rhombohedral Ge2Se3 [R-3m] by rVV10 -> volume of the unit cell (hexagonal axes) 349.7 Å³, number of atoms in the cell 15, volume per atom 23.31 Å³
rhombohedral Bi by r2SCAN -> unit-cell volume (hexagonal axes) 220.1 Å³, number of atoms in the cell 6
monoclinic Ba3Cu2O10PtY2 [C2/m] by r2SCAN+U -> conventional cell volume 518.0 Å³, number of atoms in the cell 36, volume per atom 14.39 Å³
B2 CaCd by r2SCAN -> volume of the unit cell 55.75 Å³, number of atoms in the cell 2
cubic ordered Ge2.5Si0.5N4 [F-43m] by revPBE -> volume of the unit cell 562.1 Å³, number of atoms in the cell 56
tetragonal Ba5Pd2Sn [I4/mcm] by r2SCAN -> volume of the conventional unit cell 1212 Å³, number of atoms in the cell 32
rhombohedral Al3B2In2Sb7 [R3m] by r2SCAN -> conventional cell volume (hexagonal axes, Z = 3) 1168 Å³
hexagonal B4SiTi3 [P63/mmc] by r2SCAN -> volume of the conventional unit cell 164.0 Å³, number of formula units Z 2, volume per atom 10.25 Å³
orthorhombic Fe7Ni2W [Amm2] by EAM (force field) (remark: doubtful: it relaxed to a cell whose proportions differ from the given one's by over 8%) -> volume of the conventional unit cell (20 atoms) 241.4 Å³
RhPd3 [I4/mmm] by r2SCAN -> unit-cell volume (8 atoms) 118.1 Å³
cubic ordered AlAs0.25P0.75 [P-43m] by SevenNet-0 (machine-learned potential) -> volume of the conventional unit cell 171.7 Å³, number of atoms in the cell 8, volume per atom 21.46 Å³
Ti10NbW3N14 [P1] by r2SCAN -> unit cell volume 272.4 Å³, number of formula units Z 1
Ba5Bi2O2 [C2/m] by r2SCAN+rVV10 -> volume of the unit cell 615.6 Å³, number of formula units Z 2
rhombohedral Ca4CdSn2 [R-3m] by PBEsol -> volume of the conventional unit cell (hexagonal axes) 635.8 Å³, number of atoms in the cell 21
tetragonal GaMoTi2 [P4/mmm] by MS1 -> conventional cell volume (4 atoms) 63.15 Å³, volume per atom 15.79 Å³
triclinic Ge3La4Se3Y2 [P-1] by PET-OMAD-S (machine-learned potential) -> unit cell volume 329.3 Å³, number of formula units Z 1